r2SCAN+U gives CaCuSi4O10 (P4/ncc) a number of 3d electrons per copper atom in filled states of 9.2, a VBM-referenced center of mass of the occupied Cu 3d partial DOS of -3.10 eV, a number of 3p electrons per silicon atom in filled states of 0.9, a VBM-referenced center of mass of the occupied Si 3p partial DOS of -5.45 eV, a number of 2p electrons per oxygen atom in filled states of 5.2 and a VBM-referenced center of mass of the occupied O 2p partial DOS of -3.45 eV. HSE06+BSE gives KMnCl3 (Pm-3m, #221) (at p = 2 GPa) a binding energy Eb of the lowest-energy direct exciton of 1.133 eV, a photon energy of the first optically allowed exciton resonance of 4.546 eV and a 589 nm refractive index with excitonic contributions included of 1.812. PBEsol predicts that CsAsH2 (Cm, #8) has an a-axis length of 6.939 angstrom, a length of lattice vector b of 6.339 angstrom, a lattice parameter c of 4.246 angstrom, a crystallographic density Dx of 3.732 g/cm³, a mean nearest-neighbour distance of 1.955 angstrom and an angle β between the conventional lattice vectors a and c of 91.01 °. r2SCAN+U predicts that Li6NiO4 (Pmmn) has a spacing between the uppermost valence band and the next one of like spin of 0.00 eV. r2SCAN gives Ca5PdZn4 (P4/mmm, #123) an ε″ (interband, 3 eV) of 6.1 and an ε″ (interband, 5 eV) of 4.0. r2SCAN+rVV10 gives Ba2SbI (R-3m, #166) a density of states effective mass for electrons of 1.0 m_e, a conduction-band effective DOS at room temperature of 2.5e+19 cm⁻³, a spacing of the two lowest CBs of 1.76 eV, a hole effective mass of 2.3 m_e, a valence-band density-of-states effective mass of 5.9 m_e and a VB effective density of states at room temperature of 3.6e+20 cm⁻³. r2SCAN with HSE06 band edges predicts that phosphorus at the nitrogen position in Si2(CN2)N2 (Aea2, #41) (8b site (0.03, 0.09, 0.06)) (remark: further charges may be stable) has an E(2+/+) - E_VBM of 0.86 eV, an E_CBM - E(2+/+) of 4.92 eV, an E(+/0) - E_VBM of 1.18 eV and an E_CBM - E(+/0) of 4.59 eV. r2SCAN predicts that CaSnV2O8 (C2/m) has a one-dimensional r.m.s. amplitude of vibration of calcium atoms at 298 K of 0.111 angstrom, a one-dimensional r.m.s. amplitude of vibration of tin atoms at 298 K of 0.076 angstrom, a one-dimensional r.m.s. amplitude of vibration of vanadium atoms at 298 K of 0.079 angstrom and a one-dimensional r.m.s. amplitude of vibration of oxygen atoms at 298 K of 0.105 angstrom. r2SCAN gives rhombohedral Gd2Co17 a reflectance at 450 nm of 60 %, a reflectance at 550 nm of 56 %, a reflectance at 633 nm of 56 % and a reflectance at 650 nm of 57 %. r2SCAN predicts that LaZr2Co9 (R-3m) has a net spin moment of 0.98 μB/atom. r2SCAN predicts that V2PdPt (Cmmm, #65) has a bulk modulus B of 192 GPa. HSE06 gives Al2In (C2/m, #12) a lowest zone-centre optic mode frequency (negative when imaginary) of 62.20 cm⁻¹. Boltzmann equation in r2SCAN, with Hg's mass set to 112.4 predicts that HgGeN2 (Pna2_1, #33) (temperature: 300, mass of: Hg, mass: 112.4) has a directionally averaged κL at room temperature from the r2SCAN phonon BTE with one element's mass altered of 5.53 W/(m K), a r2SCAN Boltzmann-transport lattice thermal conductivity κl along the best-conducting direction at room temperature after mass substitution on one element of 5.79 W/(m K), a lowest directional κL at room temperature (r2SCAN, phonon BTE, mass of one element altered) of 5.15 W/(m K), a κL,max/κL,min at room temperature (r²SCAN, BTE, mass of one element modified) of 1.12, an isotopically pure average lattice thermal conductivity at room temperature (r2SCAN, BTE, one element's mass changed) of 5.58 W/(m K) and a r²SCAN BTE mode-averaged phonon linewidth normalized by frequency at room temperature with mass substitution on one element of 1.51 %. HSE06 predicts that a vacancy on the oxygen sublattice next to niobium at the titanium position in anatase TiO2 has a net magnetic moment of the defect with charge +3 of 0 μ_B. r2SCAN predicts that alpha-MoSi2 has an average linear thermal expansion coefficient at room temperature of 6.7 ppm/K, a mean coefficient of linear thermal expansion from 300 to 1000 K of 7.6 ppm/K, a coefficient of thermal expansion at room temperature in the full quasiharmonic approximation of 6.9 ppm/K, a thermodynamic Gruneisen parameter (300 K) of 1.64, an isochoric temperature derivative of pressure at room temperature of 4.3 MPa/K and a zero-point lattice expansion ΔV/V of 0.51 % of volume. Experiment gives it a linear thermal expansion coefficient of 8.12 10⁻⁶/K (C11b). r2SCAN gives a (11-23)-oriented Nb5N6 surface (P6_3/mcm, #193) a work function φ of 3.77 eV. SevenNet-l3i5 (machine-learned potential) predicts that TaSiSe2 (P6_3/mmc, #194) (remark: without LO-TO splitting) has a highest-frequency Γ mode without LO–TO splitting of 310 cm⁻¹. r2SCAN+rVV10 predicts that KLa5Te8 (I-4, #82) has a distance to the convex hull of 0.0 meV atom⁻¹, a cohesive energy of 4.86 eV per atom, a crystallographic density Dx of 6.32 g/cm³ and a formation energy with SOC of -1.842 eV per atom. WC gives TiAuIn (F-43m, #216) a lowest zone-centre optic mode frequency (negative when imaginary) of 168.2 cm⁻¹. r2SCAN gives Nb2Cr3B4 (P2_1/c, #14) a bulk modulus B of 294 GPa. r2SCAN with HSE06 band edges predicts that the ZnO(10-10)–FeAs interface (remark: this method failed its lab check) has an Ec − EF at the interface of -0.06 eV and an EF − Ev at the interface of 2.56 eV. r2SCAN predicts that MgMn2AlGe2 (P4mm, #99) has a slope of ln(magnetic moment) vs. ln(volume) of 0.78 and a B of 71.2 GPa. r2SCAN gives the (301) surface of CdIn (I41/a) a surface formation energy of 0.42 J/m^2. r2SCAN+U gives CoO2 (Ia-3, #206) an E_form of -0.64 eV per atom.